At the DFT-r2SCAN level, tetragonal Ag3 Al4 in I4mm, tetragonal shows a formation energy of -0.01 eV atom⁻¹.
According to DFT-r2SCAN, the (110) face of orthorhombic Cd1 Mg3 Se4 in Pmn2₁, orthorhombic has a γ_surf of 0.46 J m⁻².
At the r2SCAN+rVV10 level, orthorhombic Ir2 Te2 Y5 in Cmce, orthorhombic shows a density of states at the Fermi energy of 0.46 per eV per atom.
According to DFT-r2SCAN, Hfᵢ diffusion in Si (singly positive, unpaired electrons: 3) (remark: If the spin changes on the way, to 1 unpaired electrons, the barrier in r2SCAN could be as low as 2.18 eV; If the spin changes on the way, to 1 unpaired electrons, the barrier in HSE06 could be as low as 2.21 eV) has a 3D migration energy barrier Em of 2.47 eV.
At the DFT-r2SCAN level, rhombohedral Ba1 Cs4 I6 in R3̄c, rhombohedral shows a calculated E_gap of 4.47 eV.
According to DFT-r2SCAN, tetragonal Nb8 Ru1 in I4/mmm, tetragonal (+1% axial strain along [100] at fixed cross-section) has a density of states within about 0.2 eV of the Fermi energy of 0.987 states/eV per atom, an E_strain of 1.226 meV per atom and a σ (uniaxial, tension positive) of 2.714 GPa.
According to r2SCAN shifted to the HSE06 gap, monoclinic Ca5 N4 U1 in C2/m, monoclinic has a long-wavelength refractive index of 3.24, an ε∞ of 10.5, a real part of the complex refractive index at 589 nm of 2.56, a Δn (long-wavelength limit) of 0.869, a Δn(589 nm) of 0.840 and a photon energy at which the direct absorption coefficient reaches 1 μm⁻¹ of 0.74 eV.
According to DFT-r2SCAN, orthorhombic Ga5 La2 Zn3 in Ibam, orthorhombic has a D_calc of 6.96 g/cm³, an E_hull (compound itself excluded from the hull) of 0 meV per atom, a cohesive energy of 3.24 eV atom⁻¹ and a DOS at the Fermi level of 0.24 per eV per atom.
According to r2SCAN+D3(BJ), Hg3As2BrCl in P1 has a V/N of 29.4 Å³ per atom.
According to DFT-r2SCAN, monoclinic Cd1 Mg4 Se6 Zn1 in C2/m, monoclinic has a minimum optical phonon frequency ω_min at the Γ point (imaginary modes negative) of 42.93 cm⁻¹.
According to HSE06 with spin–orbit coupling, electrons in Ag2HgI4 in I-4 has a thermopower at 600 K for a doping level of 1e+18 cm⁻³ of -417 μV/K, a thermopower at 600 K for a doping level of 1e+19 cm⁻³ of -227 μV/K and a thermopower at 600 K for a doping level of 1e+20 cm⁻³ of -91 μV/K.
At the HSE06+BSE level, LaNbO4 in Cmc21 (remark: doubtful) shows an exciton binding energy (lowest direct state) of 0.514 eV, an excitation energy of the lowest-lying bright excitonic state of 4.144 eV and a refractive index at 589 nm including excitonic effects of 2.348. When LaNbO4 (fergusonite, C2/c) is measured, the refractive index is 2.187 (single crystal, greatest principal value).
According to DFT-r2SCAN, rhombohedral B3 Be3 F4 Na1 O9 Sr3 in R3m, rhombohedral has a linear pressure coefficient of Eg of 73.2 meV/GPa, a calculated V(dE_g/dV) of -6.04 eV, a calculated rate of change of the minimum vertical gap with the natural logarithm of volume of -6.46 eV and a B of 82.5 GPa.
According to DFT-r2SCAN, tetragonal C2 Cl1 Cs1 N2 Ni1 in I4/mmm, tetragonal (remark: without LO-TO splitting) has an ω_max(Γ) of 2229 cm⁻¹.
According to DFT-r2SCAN, orthorhombic C1 Ge2 Sc1 Y3 in Immm, orthorhombic has an EF-referenced center of mass of the occupied Ge 4p partial DOS of -2.06 eV, a C 2p PDOS per atom integrated over occupied states of 3.4 and an EF-referenced center of mass of the occupied C 2p partial DOS of -2.57 eV.
At the DFT-r2SCAN level, orthorhombic Ir1 Mg2 O8 Rh1 in Cmmm, orthorhombic (evaluated at temperature T = 300 K) shows a κL,a of 17 W m-1 K-1, a κL along b of 12 W m-1 K-1 and a phonon thermal conductivity parallel to c of 45 W m-1 K-1.